* wurtzite CdSe: PBE+D3(BJ) volume of the unit cell 113.8 Å³, number of atoms in the cell 4
* Mg₃HgTe₄ in P4̄3m: r²SCAN+rVV10 volume of the unit cell 269.4 Å³, number of formula units Z 1
* In₂GaAs₃ in Cc: SevenNet-0+D3(BJ) (machine-learned potential) volume of the unit cell (Z = 4) 635.6 Å³
* Fe₃Pt₂Ni in C2/m: DFT-PBEsol volume of the unit cell (12 atoms) 152.6 Å³
* Pb₃Se₂Te in Immm: DFT-PBE volume of the unit cell (Z = 2) 382.2 Å³
* Ba₃ZrTi₂O₉ in P4/mmm: rigid-ion Morse (force field) volume of the unit cell 203.0 Å³, number of formula units Z 1
* Rb3NaBaW3O12 in Ia-3: DFT (r2SCAN) volume of the unit cell (Z = 8) 3046 Å³, volume per atom 19.04 Å³
* Y3ScO6 in Ia-3: DFT (r2SCAN) volume of the unit cell (80 atoms) 1132 Å³
* ordered AgAl₀.₅Ga₀.₅Te₂ in I4̄: PET-MAD-S 1.6 (machine-learned potential) volume of the unit cell 491.7 Å³, number of atoms in the cell 16
* TiCo in R3̄m: MEAM (force field) volume of the unit cell (hexagonal axes) 79.58 Å³, number of atoms in the cell 6
* WO2 in Fm-3m: GAM volume of the unit cell 123.4 Å³, number of atoms in the cell 12, volume per atom 10.28 Å³
* ordered Rb₁.₅Na₀.₅WO₄ in P3̄m1: hybrid DFT (HSE06) volume of the unit cell (14 atoms) 268.2 Å³
* rock-salt VC: DFT-PBEsol volume of the unit cell (Z = 4) 70.49 Å³, volume per atom 8.811 Å³
* AlTi₂O₅ in C2/m: hybrid DFT (HSE06) volume of the unit cell (Z = 4) 349.1 Å³
* MoAl₂ in Cmmm: RPBE volume of the unit cell 185.1 Å³, number of formula units Z 4
* RbHgF₂ in Pm: DFT (r2SCAN) volume of the unit cell 185.2 Å³, number of formula units Z 2, volume per atom 23.15 Å³